rhombohedral MoPd2 in R-3m, rhombohedral; BEEF-vdW; unit cell volume (hexagonal axes): 141.0 Å³; number of atoms in the cell: 9
SnGe3 in P-4m2; r²SCAN+rVV10; unit-cell volume: 101.9 Å³; number of formula units Z: 1
monoclinic Ge3Se5Sn2 in C2/m, monoclinic; PET-OMAD-S (machine-learned potential); cell volume V: 467.3 Å³; number of atoms in the cell: 20
MgAl2SnO6 in P-3m1; vdW-DF2; unit-cell volume (10 atoms): 121.8 Å³
cubic AgTi3 in Pm-3n, cubic; DFT (r2SCAN); cell volume (Z = 2): 134.1 Å³
α-MoTe2; rev-vdW-DF2; volume of the unit cell (Z = 2): 152.1 Å³; volume per atom: 25.35 Å³
VPt3 in Pm-3m; DFT (r2SCAN); cell volume V (4 atoms): 59.26 Å³
orthorhombic Ac2AlRu in Pmmn, orthorhombic; r²SCAN+rVV10; unit cell volume: 231.2 Å³; number of formula units Z: 2
monoclinic Ga5InN6 in Cm, monoclinic; GFN1-xTB (tight binding); conventional cell volume: 326.1 Å³; number of formula units Z: 2
trigonal C3Mo2N3Nb4 in P3m1, trigonal; DFT (LDA); unit-cell volume (Z = 1): 124.5 Å³
monoclinic AlGaIn4N6 in Cm, monoclinic; PET-MAD-S 1.6 (machine-learned potential); cell volume: 331.0 Å³; number of formula units Z: 2; volume per atom: 13.79 Å³
rhombohedral B13C2 in R-3m, rhombohedral; DFT (r2SCAN); unit cell volume (hexagonal axes): 333.9 Å³; number of formula units Z: 3
Zr2Ti3 in R-3m; PET-OMat-S (machine-learned potential); volume of the conventional unit cell (hexagonal axes, 15 atoms): 291.4 Å³
cubic GePtZr in F-43m, cubic; PET-OMat-S+D3(BJ) (machine-learned potential); conventional cell volume: 232.1 Å³; number of atoms in the cell: 12
NiCoB2 in P21/m; DFT (PBEsol); conventional cell volume (Z = 2): 61.87 Å³; volume per atom: 7.734 Å³
FrMnCl3 in P63/mmc; hybrid DFT (HSE06) (remark: not the ground state); cell volume: 311.1 Å³; number of atoms in the cell: 10